Ga3Ni2Dy (P6/mmm, #191) by r2SCAN => shear elastic modulus 60.7 GPa, elastic modulus 157 GPa, negative ratio of transverse to axial strain 0.29, D_calc 8.81 g/cc, modulus of hydrostatic compression 126 GPa, A^U 0.10
GaCr3VTe8 (R3m) by r2SCAN+rVV10 => shear elastic modulus 21.3 GPa, elastic modulus 55.2 GPa, negative ratio of transverse to axial strain 0.30, D_calc 6.20 g/cc, modulus of hydrostatic compression 45.0 GPa, A^U 0.40
SnAlPd4Mn2 (R-3m, #166) by r2SCAN => shear elastic modulus 44.9 GPa, elastic modulus 122 GPa, negative ratio of transverse to axial strain 0.36, D_calc 9.16 g/cc, modulus of hydrostatic compression 145 GPa, A^U 2.7
SnSrO3 (Cmcm, #63) by r2SCAN => shear elastic modulus 79.6 GPa, elastic modulus 201 GPa, negative ratio of transverse to axial strain 0.27, D_calc 6.38 g/cc, modulus of hydrostatic compression 142 GPa, A^U 0.50; vs measured: SnSrO3 (perovskite, Pnma): density 6.434 g/cm³ (from unit-cell volume)
Ta2Ti3C4 (C2/m, #12) by r2SCAN => shear elastic modulus 155 GPa, elastic modulus 381 GPa, negative ratio of transverse to axial strain 0.23, D_calc 8.84 g/cc, modulus of hydrostatic compression 233 GPa, A^U 0.14
Al2GeO4F2 (Pnma) by r2SCAN => shear elastic modulus 95.4 GPa, elastic modulus 235 GPa, negative ratio of transverse to axial strain 0.23, D_calc 4.16 g/cc, modulus of hydrostatic compression 144 GPa, A^U 0.13
CuPt3Y2 (P63/mmc, #194) by r2SCAN => shear elastic modulus 64 GPa, elastic modulus 169 GPa
Cu2IrNi5 (Immm, #71) by r2SCAN => shear elastic modulus 93.8 GPa, elastic modulus 246 GPa, negative ratio of transverse to axial strain 0.31, D_calc 11.3 g/cc, modulus of hydrostatic compression 216 GPa, A^U 1.1
Ti2MnIr (P4/mmm) by r2SCAN => shear elastic modulus 119 GPa, elastic modulus 304 GPa, negative ratio of transverse to axial strain 0.27, D_calc 10.2 g/cc, modulus of hydrostatic compression 225 GPa, A^U 0.12
ReP4 (Pbca, #61) by r2SCAN => shear elastic modulus 126 GPa, elastic modulus 302 GPa, negative ratio of transverse to axial strain 0.19, D_calc 6.54 g/cc, modulus of hydrostatic compression 164 GPa, A^U 0.34; vs measured: density 6.6 g/cm³ (orthorhombic, 298 K, X-ray density)
AgBiSCl2 (Cmcm) by r2SCAN => shear elastic modulus 16.9 GPa, elastic modulus 44.7 GPa, negative ratio of transverse to axial strain 0.32, D_calc 5.73 g/cc, modulus of hydrostatic compression 39.1 GPa, A^U 0.68
IrHfCaO6 (P-31c, #163) by r2SCAN => shear elastic modulus 50.8 GPa, elastic modulus 132 GPa, negative ratio of transverse to axial strain 0.29, D_calc 7.01 g/cc, modulus of hydrostatic compression 94.4 GPa, A^U 0.77
Tl3Sr5 (I4/mcm, #140) by r2SCAN => shear elastic modulus 11.3 GPa, elastic modulus 29.1 GPa, negative ratio of transverse to axial strain 0.29, D_calc 5.55 g/cc, modulus of hydrostatic compression 22.4 GPa, A^U 1.2
GaCo3Fe8 (P4/mmm, #123) by r2SCAN => shear elastic modulus 95 GPa, elastic modulus 244 GPa
Os7U4Si6 (I4/mmm, #139) by r2SCAN => shear elastic modulus 37 GPa, elastic modulus 105 GPa
ScPd2Si2 (I4/mmm) by r2SCAN => shear elastic modulus 46.5 GPa, elastic modulus 126 GPa, negative ratio of transverse to axial strain 0.36, D_calc 6.52 g/cc, modulus of hydrostatic compression 144 GPa, A^U 0.22